Computed values

Task: estimate the a learned potential, harmonic, at constant volume, on a structure that the potential relaxed and DFT didn't result for Na5Mn2AlF12 (P-1).
Answer: harmonic heat capacity at 298 K by a learned potential 428 J/(mol K)

Q: What does PET-MAD, harmonic, at constant volume, on a structure that the potential relaxed and DFT didn't give for monoclinic SnTeO4 (C2)?
A: The harmonic heat capacity at 298 K by a learned potential is 115.2 J/(mol K).